First-principles data

## Ag2CdO4 [I4_1/amd, #141], at 600 K
r2SCAN results
median speed (heat carriers along the worst direction): 1.3 km/s
median lifetime (heat carriers along the worst direction): 22 ps

## V2O5 [C2/m], at 600 K
r²SCAN+rVV10 results
median speed (heat carriers along the best direction): 3.2 km/s
median lifetime (heat carriers along the best direction): 1.8 ps

## LaMg2NbN4 [Pmn21], at 300 K
r2SCAN results
median speed (heat carriers along the best direction): 2.9 km/s
median lifetime (heat carriers along the best direction): 31 ps

## GeSeS [Pmm2, #25], at 600 K
r²SCAN+rVV10 results
median speed (heat carriers along the worst direction): 1.2 km/s
median lifetime (heat carriers along the worst direction): 16 ps

## Na3Y2ScSe6 [C2/m, #12], at 300 K
r²SCAN+rVV10 results
median speed (heat carriers along the best direction): 1.6 km/s
median lifetime (heat carriers along the best direction): 9.3 ps

## NiAu2F8 [P2_1/c, #14], at 300 K
r²SCAN+U results
median speed (heat carriers along the worst direction): 0.93 km/s
median lifetime (heat carriers along the worst direction): 9.5 ps

## In3AsS3 [Cm, #8], at 300 K
r²SCAN+rVV10 results
median speed (heat carriers along the best direction): 1.5 km/s
median lifetime (heat carriers along the best direction): 13 ps

## SrY2S4 [Pnma, #62], at 600 K
r2SCAN results
median speed (heat carriers along the worst direction): 1.9 km/s
median lifetime (heat carriers along the worst direction): 4.2 ps

## V3O2F5 [Immm, #71], at 600 K
r²SCAN+U results
median speed (heat carriers along the worst direction): 2.2 km/s
median lifetime (heat carriers along the worst direction): 16 ps

## KLaTiO4 [P4/nmm], at 300 K
r2SCAN results
median speed (heat carriers along the best direction): 2.6 km/s
median lifetime (heat carriers along the best direction): 4.0 ps

## LuCuO3 [Pnma, #62], at 600 K
r2SCAN results
median speed (heat carriers along the best direction): 2.2 km/s
median lifetime (heat carriers along the best direction): 3.4 ps

## Cs2Al2O(AsO4)2 [P-1, #2], at 300 K
r2SCAN results
median speed (heat carriers along the worst direction): 1.4 km/s